Calculated properties

| Crystal | Symmetry | Theory | Mean Bader charge (Ti) [e] | Mean Bader charge (Fe) [e] | Mean Bader charge (Si) [e] |
|---|---|---|---|---|---|
| orthorhombic Fe4Ti3Si4 | Immm | DFT (r2SCAN) | 1.40 | -0.26 | -0.79 |